CsCl-type RhAl; AM05; volume of the unit cell (2 atoms) 26.29 Å³
Ba2SrHf3O9 (P4/mmm); DFT-r2SCAN; unit cell volume 213.5 Å³; number of atoms in the cell 15
wolframite-type MnMoO4; SevenNet-0 (machine-learned potential) (remark: not the ground state); conventional cell volume (Z = 2) 144.0 Å³
tetragonal In8Al23BP32 (P-42m); r²SCANh; volume of the unit cell (64 atoms) 1361 Å³
rhombohedral iridium ruthenium sulfide (Ir3RuS8) (R-3); DFT-PBEsol; unit cell volume (hexagonal axes) 541.3 Å³; number of atoms in the cell 36
orthorhombic lithium actinium bismuth sulfide (LiAc2BiS5) (Cmc21); DFT-r2SCAN; conventional cell volume (36 atoms) 881.3 Å³
orthorhombic Hf-Ir-Cu compound HfIrCu (Cmcm); DFT-r2SCAN; volume of the conventional unit cell (Z = 4) 192.8 Å³
hexagonal strontium mercury silicide (SrHgSi) (P63/mmc); PET-MAD-S 1.6 (machine-learned potential); unit-cell volume 156.4 Å³; number of formula units Z 2; volume per atom 26.07 Å³